First-principles data

tetragonal BaO2 [I4/mmm] by G0W0+BSE → binding energy of the lowest direct exciton 0.901 eV, refractive index at 589 nm with excitons 1.890 [measured: refractive index 1.85 (at 589 nm, greatest principal value)]
Si4H8N2S2 [C2/c] by G0W0+BSE → binding energy of the lowest direct exciton 1.439 eV, energy of the lowest bright exciton 4.107 eV, refractive index at 589 nm with excitons 1.870
Sr2LaSbO6 [C2/m] by G0W0+BSE (remark: doubtful) → binding energy of the lowest direct exciton 0.822 eV, refractive index at 589 nm with excitons 1.912
PF3 [Ama2], under biaxial strain of -1.5% in the (100) plane by G0W0+BSE → binding energy of the lowest direct exciton 2.797 eV, energy of the lowest bright exciton 7.588 eV, refractive index at 589 nm with excitons 1.406
AlF3 [Pm-3m] by G0W0+BSE → binding energy of the lowest direct exciton 1.985 eV
YLuH2O2S2 [Pm], under biaxial strain of -1.2% in the (001) plane by HSE06+BSE (remark: doubtful) → binding energy of the lowest direct exciton 0.522 eV
Rb2AsOF5 [I4mm], +1% biaxial strain in the (110) plane by HSE06+BSE → binding energy of the lowest direct exciton 2.943 eV
TiGeO4 [I-4] by HSE06+BSE → binding energy of the lowest direct exciton 2.226 eV, energy of the lowest bright exciton 4.376 eV, refractive index at 589 nm with excitons 1.735
beta-SrCN2, +5.4% shear deformation between [11-20] and [0001] by HSE06+BSE → binding energy of the lowest direct exciton 1.317 eV, refractive index at 589 nm with excitons 1.928
Tl2WO4 [I-42m] by HSE06+BSE → binding energy of the lowest direct exciton 1.054 eV, energy of the lowest bright exciton 3.447 eV, refractive index at 589 nm with excitons 2.045 [measured: Tl2WO4 (phase not stated): refractive index 2.08 (at 589 nm)]
KBe2BO3F2 [R32], (10-10) biaxial strain, ε∥ = -2.25%, ε⊥ = 0 by HSE06+BSE → binding energy of the lowest direct exciton 1.311 eV, energy of the lowest bright exciton 7.221 eV, refractive index at 589 nm with excitons 1.561 [measured: unstrained KBe2BO3F2 (R32): refractive index 1.401 (single crystal, at 589.3 nm, along c)]
BaMgF4 [Cmc21] by HSE06+BSE → binding energy of the lowest direct exciton 1.336 eV, energy of the lowest bright exciton 8.034 eV, refractive index at 589 nm with excitons 1.539 [measured: refractive index 1.4678 (at 532 nm, along c)]